DFT results

HfS2 in Pa-3, No. 205 by PET-MAD-S 1.6 (machine-learned potential) -> volume of the unit cell 246.8 Å³, number of atoms in the cell 12, volume per atom 20.56 Å³
BiInTe in C2/m by r2SCAN+rVV10 -> volume of the conventional unit cell 424.6 Å³, number of atoms in the cell 12
CuCdAlSe3 in Cm by PBEsol -> unit cell volume 280.5 Å³, number of atoms in the cell 12
Mg2Au3TaO6 in C2/m by r²SCAN -> unit cell volume (Z = 2) 308.4 Å³
TiVGeSi3 in C2, No. 5 by PBE -> cell volume (12 atoms) 167.2 Å³
ZrTiAg2Cu2In2 in P-4m2, No. 115 by PBEsol -> volume of the conventional unit cell 134.6 Å³, number of atoms in the cell 8
SnGe in P2/c, No. 13 by PBEsol -> unit cell volume 95.80 Å³, number of formula units Z 2, volume per atom 23.95 Å³
LuTiO3 perovskite by r²SCAN -> conventional cell volume 223.2 Å³, number of formula units Z 4
CdBr in I4/mmm by r2SCAN+rVV10 -> unit cell volume 222.9 Å³, number of formula units Z 4
NbCu2 in Immm by r²SCAN -> unit cell volume (Z = 2) 82.26 Å³
MS2-LiB by r²SCAN -> unit cell volume (Z = 4) 93.84 Å³, volume per atom 11.73 Å³
Ba6Ag5 in Immm, No. 71 by revTPSS -> cell volume V 786.1 Å³, number of atoms in the cell 22, volume per atom 35.73 Å³